Computed values

crystal; space group; functional; remark; result
monoclinic Tl3Cr2HfSe6; C2/m; r2SCAN; -; magnetic moment 6.98 μB per formula unit
Mn2RuSi; F-43m; PBEsol+SOC; "doubtful; other calculations of this phase find no net moment"; magnetic moment per formula unit 2.0 μB
monoclinic CaIrO4; C2/c; vdW-DF-C09; other calculations of this phase find no net moment; magnetic moment 1.00 μB per formula unit
monoclinic LiMn3CrTe5; C2/m; r2SCAN; -; magnetic moment per formula unit 8.0 μB
tetragonal Pd5Se4; I4/m; r2SCAN; -; magnetic moment per formula unit 0.00 μB
triclinic Hg2RhF8; P-1; r2SCAN; -; total spin moment 1.00 μB per formula unit
ZnBeO2; I-42d; r²SCANh; -; net magnetic moment 0.00 μB per formula unit
trigonal Mo2VSe2Te4; P3m1; LDA; -; total spin moment 0.78 μB/formula unit
hexagonal CaZnGa; P-6m2; r2SCAN; -; net magnetic moment 0.00 μB per formula unit
tetragonal Y2MnNi4P3; P-4m2; PBEsol; other calculations of this phase find no net moment; magnetic moment per formula unit 3.30 μB
tetragonal In2AlClF4; P4/mmm; r²SCAN+rVV10; -; total magnetization 0.00 μB per formula unit
monoclinic bismuth sulfide iodide (BiSI); C2/m; rev-vdW-DF2; -; total spin moment 0.00 μB/formula unit
triclinic Cr7N; P-1; r2SCAN; -; total spin moment 0.00 μB/formula unit
tetragonal AgInSnSe4; I-4; HSE06+D3; -; total spin moment 0.00 μB per formula unit
monoclinic Mn4O(PO4)2; P21/c; r²SCAN+U; -; net magnetic moment 0.00 μB per formula unit
TlBiSe2; P63/mmc; r²SCAN+rVV10; -; net moment per formula unit 0.00 μB